{"formula": "PtIrNbTa", "sg": "Pmmm", "xc": "r2SCAN", "field gradient Vzz (Nb) [×10²¹ V/m²]": -1.09}
{"formula": "OsAgNaBr6", "sg": "P-31c", "xc": "r2SCAN+rVV10", "field gradient Vzz (Na) [×10²¹ V/m²]": 0.24, "field gradient's asymmetry (Na)": 0.26, "quadrupole coupling size (Na) [MHz]": 0.597, "highest NQR line (Na) [MHz]": 0.302, "field gradient Vzz (Ag) [×10²¹ V/m²]": 1.89, "field gradient's asymmetry (Ag)": 0.29}
{"formula": "Ag4MgBa5", "sg": "P4/mmm", "xc": "r2SCAN", "field gradient Vzz (Mg) [×10²¹ V/m²]": -0.12, "field gradient's asymmetry (Mg)": 0.00, "quadrupole coupling size (Mg) [MHz]": 0.580, "highest NQR line (Mg) [MHz]": 0.174}
{"formula": "Ce2RbCl6", "sg": "C2/c", "xc": "r2SCAN+U", "field gradient Vzz (Rb) [×10²¹ V/m²]": -4.57, "field gradient's asymmetry (Rb)": 0.33, "quadrupole coupling size (Rb) [MHz]": 14.8, "highest NQR line (Rb) [MHz]": 7.52}
{"formula": "Rh2Sr3", "sg": "Cmmm", "xc": "r2SCAN", "field gradient Vzz (Rh) [×10²¹ V/m²]": 4.75, "field gradient's asymmetry (Rh)": 0.04}
{"formula": "Zn7IrLa2", "sg": "P-4m2", "xc": "r2SCAN", "field gradient Vzz (La) [×10²¹ V/m²]": -1.27, "quadrupole coupling size (La) [MHz]": 6.34, "highest NQR line (La) [MHz]": 1.36}
{"formula": "FeLaGeSi", "sg": "P21/m", "xc": "r2SCAN", "field gradient Vzz (La) [×10²¹ V/m²]": 3.03, "field gradient's asymmetry (La)": 0.33, "quadrupole coupling size (La) [MHz]": 15.1, "highest NQR line (La) [MHz]": 3.19, "field gradient Vzz (Fe) [×10²¹ V/m²]": 3.68, "field gradient's asymmetry (Fe)": 0.71}
{"formula": "CuYbAs2", "sg": "P4/nmm", "xc": "r2SCAN", "field gradient Vzz (Cu) [×10²¹ V/m²]": 1.19, "field gradient's asymmetry (Cu)": 0.00, "quadrupole coupling size (Cu) [MHz]": 6.35, "highest NQR line (Cu) [MHz]": 3.17}
{"formula": "ZnZr4P", "sg": "P4/mcc", "xc": "r2SCAN", "field gradient Vzz (Zr) [×10²¹ V/m²]": 5.86, "field gradient's asymmetry (Zr)": 0.12, "quadrupole coupling size (Zr) [MHz]": 24.9, "highest NQR line (Zr) [MHz]": 7.46, "field gradient Vzz (Zn) [×10²¹ V/m²]": 2.22, "field gradient's asymmetry (Zn)": 0.00}
{"formula": "GaIrMnV", "sg": "I-4m2", "xc": "r2SCAN", "field gradient Vzz (Ga) [×10²¹ V/m²]": 1.18, "field gradient's asymmetry (Ga)": 0.00, "quadrupole coupling size (Ga) [MHz]": 4.88, "highest NQR line (Ga) [MHz]": 2.44}
{"formula": "FeMnSi", "sg": "Pnma", "xc": "r2SCAN", "field gradient Vzz (Mn) [×10²¹ V/m²]": 2.05, "field gradient's asymmetry (Mn)": 0.50, "quadrupole coupling size (Mn) [MHz]": 16.4, "highest NQR line (Mn) [MHz]": 4.70, "field gradient Vzz (Fe) [×10²¹ V/m²]": -2.30, "field gradient's asymmetry (Fe)": 0.05}
{"formula": "Ca6MnN5", "sg": "P63/mcm", "xc": "r2SCAN", "field gradient Vzz (Ca) [×10²¹ V/m²]": 3.84, "field gradient's asymmetry (Ca)": 0.07, "quadrupole coupling size (Ca) [MHz]": 3.79, "highest NQR line (Ca) [MHz]": 0.811, "field gradient Vzz (Mn) [×10²¹ V/m²]": -1.36, "field gradient's asymmetry (Mn)": 0.00}
{"formula": "SnLa2O2Se3", "sg": "Pnma", "xc": "r2SCAN", "field gradient Vzz (O) [×10²¹ V/m²]": 0.30, "field gradient's asymmetry (O)": 0.26, "quadrupole coupling size (O) [MHz]": 0.185, "highest NQR line (O) [MHz]": 0.055}
{"formula": "TlCuScS3", "sg": "P21/m", "xc": "r2SCAN", "field gradient Vzz (Sc) [×10²¹ V/m²]": 0.82, "field gradient's asymmetry (Sc)": 0.60, "quadrupole coupling size (Sc) [MHz]": 4.35, "highest NQR line (Sc) [MHz]": 0.897}
{"formula": "CuSnSeF", "sg": "P4/nmm", "xc": "r2SCAN", "field gradient Vzz (Cu) [×10²¹ V/m²]": -0.74, "field gradient's asymmetry (Cu)": 0.00, "quadrupole coupling size (Cu) [MHz]": 3.95, "highest NQR line (Cu) [MHz]": 1.98, "field gradient Vzz (Sn) [×10²¹ V/m²]": 4.07, "field gradient's asymmetry (Sn)": 0.00}
{"formula": "RuNiCa2Ge2", "sg": "P-4m2", "xc": "r2SCAN", "field gradient Vzz (Ca) [×10²¹ V/m²]": 0.46, "field gradient's asymmetry (Ca)": 0.38, "quadrupole coupling size (Ca) [MHz]": 0.455, "highest NQR line (Ca) [MHz]": 0.096, "field gradient Vzz (Ni) [×10²¹ V/m²]": -1.09, "field gradient's asymmetry (Ni)": 0.00}
{"formula": "ZrPdF6", "sg": "P-31c", "xc": "r2SCAN", "field gradient Vzz (Zr) [×10²¹ V/m²]": -2.34, "field gradient's asymmetry (Zr)": 0.02, "quadrupole coupling size (Zr) [MHz]": 9.97, "highest NQR line (Zr) [MHz]": 2.99, "field gradient Vzz (F) [×10²¹ V/m²]": 8.02, "field gradient's asymmetry (F)": 0.16}
{"formula": "ZrAg2Se2S", "sg": "C2/m", "xc": "r2SCAN", "field gradient Vzz (Zr) [×10²¹ V/m²]": 4.54, "field gradient's asymmetry (Zr)": 0.66, "quadrupole coupling size (Zr) [MHz]": 19.3, "highest NQR line (Zr) [MHz]": 5.41, "field gradient Vzz (S) [×10²¹ V/m²]": 4.71, "field gradient's asymmetry (S)": 0.21}
{"formula": "C6H12Cl2MnN4O2", "sg": "P21/c", "xc": "r2SCAN+rVV10", "field gradient Vzz (Mn) [×10²¹ V/m²]": -5.77, "field gradient's asymmetry (Mn)": 0.73, "quadrupole coupling size (Mn) [MHz]": 46.0, "highest NQR line (Mn) [MHz]": 12.7, "field gradient Vzz (O) [×10²¹ V/m²]": -13.8, "field gradient's asymmetry (O)": 0.75}
{"formula": "UCe2Na2S6", "sg": "C2/m", "xc": "r2SCAN+rVV10", "field gradient Vzz (Na) [×10²¹ V/m²]": -0.23, "field gradient's asymmetry (Na)": 0.29, "quadrupole coupling size (Na) [MHz]": 0.570, "highest NQR line (Na) [MHz]": 0.289}
{"formula": "AgPtSr5", "sg": "P21/m", "xc": "r2SCAN", "field gradient Vzz (Ag) [×10²¹ V/m²]": -3.17, "field gradient's asymmetry (Ag)": 0.08}
{"formula": "MgAgGa2", "sg": "C2/c", "xc": "r2SCAN", "field gradient Vzz (Mg) [×10²¹ V/m²]": -0.55, "field gradient's asymmetry (Mg)": 0.12, "quadrupole coupling size (Mg) [MHz]": 2.66, "highest NQR line (Mg) [MHz]": 0.796, "field gradient Vzz (Ag) [×10²¹ V/m²]": -7.07, "field gradient's asymmetry (Ag)": 0.85}
{"formula": "PtIrCrV", "sg": "Pmmm", "xc": "r2SCAN", "field gradient Vzz (V) [×10²¹ V/m²]": 2.69, "field gradient's asymmetry (V)": 0.29, "quadrupole coupling size (V) [MHz]": 3.38, "highest NQR line (V) [MHz]": 0.718, "field gradient Vzz (Cr) [×10²¹ V/m²]": -0.57, "field gradient's asymmetry (Cr)": 0.92}
{"formula": "Ca2KIO6", "sg": "Pmn21", "xc": "r2SCAN", "field gradient Vzz (K) [×10²¹ V/m²]": -5.83, "field gradient's asymmetry (K)": 0.06, "quadrupole coupling size (K) [MHz]": 8.50, "highest NQR line (K) [MHz]": 4.25, "field gradient Vzz (Ca) [×10²¹ V/m²]": -2.30, "field gradient's asymmetry (Ca)": 0.70}
{"formula": "Ca2MnZn3Ge4", "sg": "P-4m2", "xc": "r2SCAN", "field gradient Vzz (Ca) [×10²¹ V/m²]": 0.78, "field gradient's asymmetry (Ca)": 0.81, "quadrupole coupling size (Ca) [MHz]": 0.766, "highest NQR line (Ca) [MHz]": 0.153, "field gradient Vzz (Mn) [×10²¹ V/m²]": -2.44, "field gradient's asymmetry (Mn)": 0.00}
{"formula": "NpSc2CuO8", "sg": "C2/m", "xc": "r2SCAN+U", "field gradient Vzz (Cu) [×10²¹ V/m²]": -16.8, "field gradient's asymmetry (Cu)": 0.17, "quadrupole coupling size (Cu) [MHz]": 89.2, "highest NQR line (Cu) [MHz]": 44.8, "field gradient Vzz (Sc) [×10²¹ V/m²]": -2.82, "field gradient's asymmetry (Sc)": 0.13}
{"formula": "AgLa2CsSe4", "sg": "Cmcm", "xc": "r2SCAN+rVV10", "field gradient Vzz (Cs) [×10²¹ V/m²]": -1.98, "field gradient's asymmetry (Cs)": 0.01, "quadrupole coupling size (Cs) [MHz]": 0.164, "highest NQR line (Cs) [MHz]": 0.035, "field gradient Vzz (Ag) [×10²¹ V/m²]": -3.73, "field gradient's asymmetry (Ag)": 0.32}
{"formula": "Ca2SiF8", "sg": "C2/m", "xc": "r2SCAN", "field gradient Vzz (Ca) [×10²¹ V/m²]": 3.49, "field gradient's asymmetry (Ca)": 0.40, "quadrupole coupling size (Ca) [MHz]": 3.44, "highest NQR line (Ca) [MHz]": 0.726, "field gradient Vzz (Si) [×10²¹ V/m²]": -2.79, "field gradient's asymmetry (Si)": 0.14}
{"formula": "NbTi2Ge", "sg": "P4/mmm", "xc": "r2SCAN", "field gradient Vzz (Ti) [×10²¹ V/m²]": -4.34, "field gradient's asymmetry (Ti)": 0.09, "quadrupole coupling size (Ti) [MHz]": 25.9, "highest NQR line (Ti) [MHz]": 5.56, "field gradient Vzz (Nb) [×10²¹ V/m²]": -6.31, "field gradient's asymmetry (Nb)": 0.00}
{"formula": "rutile GeO2", "sg": "P42/mnm", "xc": "r2SCAN", "field gradient Vzz (Ge) [×10²¹ V/m²]": -3.36, "field gradient's asymmetry (Ge)": 0.70, "quadrupole coupling size (Ge) [MHz]": 15.9, "highest NQR line (Ge) [MHz]": 2.55, "field gradient Vzz (O) [×10²¹ V/m²]": -13.0, "field gradient's asymmetry (O)": 0.09}
{"formula": "MgSn(SO4)2", "sg": "C2/m", "xc": "r2SCAN", "field gradient Vzz (S) [×10²¹ V/m²]": -0.95, "field gradient's asymmetry (S)": 0.79, "quadrupole coupling size (S) [MHz]": 1.60, "highest NQR line (S) [MHz]": 0.877}
{"formula": "C4H10CuN12", "sg": "P21/c", "xc": "r2SCAN+rVV10", "field gradient Vzz (Cu) [×10²¹ V/m²]": -8.98, "field gradient's asymmetry (Cu)": 0.35, "quadrupole coupling size (Cu) [MHz]": 47.8, "highest NQR line (Cu) [MHz]": 24.4}